First-principles data

r2SCAN+rVV10 gives the (120) facet of CsAgMoS4 (No. 85) a specific surface energy of 0.26 J m-2. r2SCAN gives the (110) surface of Fe2VSi (Fm-3m) a specific surface energy of 2.39 J m-2. r2SCAN gives the (011) surface of Sr2SiO4 (Fddd) (ending in Sr over O) a specific surface energy of 0.91 J m-2. r2SCAN gives the (100) surface of Cu5GeP (P4/mmm) a specific surface energy of 1.02 J m-2. r2SCAN predicts that the (01-12) facet of Mo2O3 (No. 167) has a specific surface energy of 1.86 J m-2. r2SCAN gives the (001) surface of ScBe4C2N (P21/m) a specific surface energy of 1.71 J m-2. SevenNet-0 (machine-learned potential) gives the (11-20) facet of Ti2Nb2C3N (No. 166) (6.2 Å thick) a specific surface energy of 2.68 J m-2. r2SCAN predicts that the (111) facet of CsAuSn2 (No. 227) has a specific surface energy of 0.40 J m-2. r2SCAN predicts that the (110) facet of Zn3TiGe2N6 (No. 33) has a specific surface energy of 1.88 J m-2. LDA predicts that the (100) facet of beta-TiCu4 (4.5 Å thick) (remark: doubtful: it includes the strain energy of another functional's geometry) has a specific surface energy of 2.09 J m-2. r2SCAN predicts that the (210) facet of NbRuP (No. 62) (outermost layer P, subsurface Nb) has a specific surface energy of 2.14 J m-2. MACE-MPA-0 (machine-learned potential) predicts that the (100) facet of PuPd2Si2 (No. 139) (6.1 Å thick) (remark: not the ground state) has a specific surface energy of 1.31 J m-2.